Calculated properties

compound; symmetry; method; result
monoclinic C10H6Cu2N4; C2/c; r²SCAN+rVV10; "bandgap pressure coefficient α_P -42.8 meV/GPa; calculated derivative of the band gap with respect to ln V 0.56 eV; calculated hydrostatic deformation potential of the lowest direct gap (dE/d ln V) -0.12 eV; bulk modulus 13.1 GPa"
monoclinic CH4FMgNa3O7P2; P2_1/m; r²SCAN+rVV10; "bandgap pressure coefficient α_P 104 meV/GPa; calculated derivative of the band gap with respect to ln V -5.59 eV; calculated hydrostatic deformation potential of the lowest direct gap (dE/d ln V) -5.59 eV; bulk modulus 53.7 GPa"
triclinic sodium disulfate; P-1; r²SCAN; "bandgap pressure coefficient α_P 99.2 meV/GPa; calculated derivative of the band gap with respect to ln V -3.09 eV; calculated hydrostatic deformation potential of the lowest direct gap (dE/d ln V) -3.59 eV; bulk modulus 31.1 GPa"
BaCa2SbP; P4mm; r²SCAN+rVV10; "bandgap pressure coefficient α_P -36.0 meV/GPa; calculated derivative of the band gap with respect to ln V 0.99 eV; calculated hydrostatic deformation potential of the lowest direct gap (dE/d ln V) 1.52 eV; bulk modulus 27.7 GPa"
monoclinic Na2Ba2B10O17(OH)2; C2; r²SCAN; "bandgap pressure coefficient α_P 79.4 meV/GPa; calculated derivative of the band gap with respect to ln V -6.87 eV; calculated hydrostatic deformation potential of the lowest direct gap (dE/d ln V) -6.87 eV; bulk modulus 86.5 GPa"
monoclinic BaCoF4; Cc; r²SCAN+U; "bandgap pressure coefficient α_P -17.3 meV/GPa; calculated derivative of the band gap with respect to ln V 0.98 eV; calculated hydrostatic deformation potential of the lowest direct gap (dE/d ln V) 0.99 eV; volume dependence of the magnetic moment, ∂ln m/∂ln V 0.02; bulk modulus 56.9 GPa"
tetragonal LiSr2ReO6; I4/m; r²SCAN; "bandgap pressure coefficient α_P -4.3 meV/GPa; calculated derivative of the band gap with respect to ln V 0.42 eV; calculated hydrostatic deformation potential of the lowest direct gap (dE/d ln V) 0.24 eV; bulk modulus 98.7 GPa"
orthorhombic SrCr10O15; Cmce; r²SCAN+U; "bandgap pressure coefficient α_P -4.9 meV/GPa; calculated derivative of the band gap with respect to ln V 0.85 eV; calculated hydrostatic deformation potential of the lowest direct gap (dE/d ln V) 0.85 eV; volume dependence of the magnetic moment, ∂ln m/∂ln V 0.27; bulk modulus 173 GPa"